DFT results

VRhIr2 in Ama2 by DFT-r2SCAN → V 3d projected DOS at the Fermi level (states/eV per V atom) 0.32, Rh 4d projected DOS at the Fermi level (states/eV per Rh atom) 0.41, Ir 5d projected DOS at the Fermi level (states/eV per Ir atom) 0.36